Calculations on triclinic Zn4CdMgSe4STe (P1) with MVS yield a m_e* of 0.20 m₀. Calculations on hexagonal VTe2 (P-6m2) with DFT-HSE06 yield a m_e* of 1.80 m₀. With PBEsol+D3(BJ), we obtain for CsRbLi4I6 (C2/m) a m_e* of 0.29 m₀. Calculations on Fr2CdBr2Cl2 (I4/mmm) with r2SCAN+rVV10 yield a m_e* of 0.46 m₀. Calculations on hexagonal LuCaNaH6 (P-6) (under biaxial strain of +1.6% in the (11-20) plane, other dimensions fixed) with PBEsol+D3(BJ) yield a m_e* of 1.04 m₀. Calculations on rhombohedral NbLiCl6 (R-3) with r2SCAN+rVV10 yield a m_e* of 2.20 m₀. Calculations on monoclinic NpPb2Cs2S6 (C2/m) with r2SCAN+rVV10 yield a m_e* of 6.60 m₀. With r2SCAN+rVV10, we obtain for Te2Br (Cm) a m_e* of 0.86 m₀. Calculations on triclinic V13BaO18 (P1) with r2SCAN+U yield a m_e* of 20.00 m₀. With DFT-r2SCAN, we obtain for YAu3F12 (R-3c) a m_e* of 4.20 m₀. With r2SCAN+SOC, we obtain for KCuS (Pnma) a m_e* of 0.51 m₀. Calculations on monoclinic MnGeCl4 (C2/m) with r2SCAN+U+rVV10 yield a m_e* of 0.75 m₀. With DFT-HSE06, we obtain for tetragonal TcNa2RbO4 (I-4) a m_e* of 2.74 m₀. With DFT-r2SCAN, we obtain for monoclinic BiYNa2O4 (P2/m) a m_e* of 0.49 m₀. With DFT-r2SCAN, we obtain for 8H-ZnS (under biaxial strain of +2.4% in the (11-20) plane, other dimensions fixed) a m_e* of 0.19 m₀. In the lab, unstrained ZnS (phase not stated) shows an electron mass of 0.28 m_e (at Γ). Calculations on monoclinic Pu2BiK3O9 (Cm) with DFT-r2SCAN yield a m_e* of 11.00 m₀. With DFT-r2SCAN, we obtain for orthorhombic Ga5InP6 (Pmm2) a m_e* of 0.32 m₀. Calculations on AuLi2PSe4 (I-42m) with DFT-r2SCAN (remark: doubtful) yield a m_e* of 0.19 m₀. With DFT-r2SCAN, we obtain for orthorhombic Ga2BPAs2 (Imm2) a m_e* of 0.30 m₀. With r2SCAN+U, we obtain for MnSO3 (P21/c) a m_e* of 7.20 m₀. Calculations on monoclinic Ag2SrSe2 (C2/c) (using the SrAg2Te2 cell parameters) with DFT-HSE06 yield a m_e* of 0.19 m₀. Calculations on triclinic RhNiSe6 (P-1) with DFT-r2SCAN yield a m_e* of 2.00 m₀. Calculations on monoclinic CuLi2O2 (C2/m) with DFT-r2SCAN yield a m_e* of 4.60 m₀. With r2SCAN+D3(BJ), we obtain for triclinic C3H3N7O3 (P-1) (-0.8% (100) biaxial strain) a m_e* of 9.07 m₀.